[r2SCAN+rVV10] Bi₄Ge₃Te₉ (R-3m): volume per atom = 31.6 Å3/atom
[DFT-r2SCAN] La₂ZnBi₄ (P-4m2): magnetization M = 0.00 μ_B/atom
[DFT-r2SCAN] La₂CuZrO₆ (P2₁/c): formation enthalpy = -3.14 eV atom⁻¹
[r2SCAN+rVV10] KTlTe₂ (I222): theoretical density = 6.09 g/cm^3, E_compound − E_competing phases = 24 meV atom⁻¹, cohesive energy = 2.71 eV atom⁻¹, D(EF) = 0.20 per eV per atom
[r2SCAN+rVV10] NaMgPO4 (Pna21): theoretical density = 2.67 g/cm^3, cohesive energy = 5.26 eV atom⁻¹
[DFT-r2SCAN] KBaHg₂Sn₂ (P-6m2): theoretical density = 7.37 g/cm^3, E_compound − E_competing phases = 65 meV atom⁻¹, cohesive energy = 2.16 eV atom⁻¹, D(EF) = 0.39 per eV per atom
[PBEsol+DMFT at 600 K with a fixed double counting] La3Ni4Ge4 (Immm): share of the density of states projected onto magnetic ions at the poorer gap edge in dynamical mean-field theory (0 if there is no gap or a wide band sets it) = 0.0 %
[HSE06@PBE] CdI2, sheet, +1% biaxial strain in its plane: calculated bandgap energy = 3.42 eV
[r2SCANh] Mg₁₉Al₆O₂₈ (R-3m): calculated bandgap energy = 6.56 eV
[DFT-HSE06] Cs₂BiTaO₆ (Fm-3m): calculated bandgap energy = 1.00 eV
[r2SCAN+rVV10] ScTi₆Cl₁₆ (P-3m1) (remark: the magnetic order is undecided): largest atomic magnetic moment = 0.72 μ_B, μ0M = 0.02 T, abs((N_↑ − N_↓)/(N_↑ + N_↓)) at EF = 98 %, energetic preference for ferromagnetism over the lowest-lying alternative ordering = -12 meV per magnetic atom
[DFT-PBEsol] CsBaAs₂P₅ (P2₁): magnetization M = 0.00 μ_B/atom
[DFT (LDA)] ScGaN₂ (P3m1): mh* (harmonic average over directions) = 0.701 m0
[PET-OMAD-S (machine-learned potential)] YAu₂Sn (Fm-3m) (remark: without LO-TO splitting): highest Γ-point phonon frequency = 143 cm-1
[DFT-PBE] LuPt (P6₃/mmc): theoretical density = 13.53 g/cm^3, E_compound − E_competing phases = 55 meV atom⁻¹, cohesive energy = 6.07 eV atom⁻¹, D(EF) = 0.36 per eV per atom
[DFT-r2SCAN] Pd₃InH (Pm-3m): highest Γ-point phonon frequency without LO–TO splitting = 433 cm-1, lowest optical phonon frequency = 120 cm-1, in-phase vibration frequency of H and its periodic replicas = 431 cm-1
[r2SCAN+rVV10, for one domain at 0 K] Li₂BiCuCl₆ (R3): absolute c-axis piezoelectric strain coefficient d33 = 3.6 pC/N
[DFT-HSE06] BaIrP (P2₁3): calculated bandgap energy = 0.00 eV
[a learned potential, quasi-harmonic to first order, on a structure that the potential relaxed and DFT didn't] CeLuCo₄ (F-43m): average linear thermal expansion coefficient at 300 K (machine-learning potential) = 14.3 10⁻⁶/K, average coefficient of linear thermal expansion between 300 and 1000 K from a machine-learned interatomic potential = 14.7 10⁻⁶/K, MLIP-predicted mode-averaged Gruneisen parameter at T = 300 K = 1.63, (∂P/∂T)_V at 300 K from a machine-learned interatomic potential = 4.32 MPa/K, MLIP-predicted coefficient of thermal expansion αa at 300 K = 14.3 10⁻⁶/K, linear thermal expansion coefficient along the b axis at 300 K from a machine-learned potential = 14.3 10⁻⁶/K
[DFT-r2SCAN] LaIrP(110) surface (P2₁3): adsorption energy of the undissociated CH₄ molecule with the r²SCAN meta-GGA = -0.20 eV, r2SCAN final-state (FS) energy of CH₄ split into neighbouring adsorbates = -0.82 eV
[DFT-PBE] YScGa₂N₄ (P4mm), same cell size and shape as YScIn₂N₄ (remark: doubtful: the gap is so narrow that the bands may be inverted): mh* (harmonic average over directions) = 0.223 m0
[DFT-r2SCAN] Zr6As2O (C2/m): theoretical density = 7.11 g/cm^3, E_compound − E_competing phases = 38 meV atom⁻¹, cohesive energy = 6.07 eV atom⁻¹, D(EF) = 0.54 per eV per atom
[DFT-r2SCAN] U₂CuGa₃ (Pmm2): theoretical density = 11.22 g/cm^3, E_compound − E_competing phases = 72 meV atom⁻¹, cohesive energy = 4.13 eV atom⁻¹, D(EF) = 0.77 per eV per atom
[DFT-r2SCAN] Co₃Sn₃H (P-6m2) (remark: the magnetic order is undecided): largest atomic magnetic moment = 0.19 μ_B, μ0M = 0.00 T, abs((N_↑ − N_↓)/(N_↑ + N_↓)) at EF = 0.0 %, energetic preference for ferromagnetism over the lowest-lying alternative ordering = -2.2 meV per magnetic atom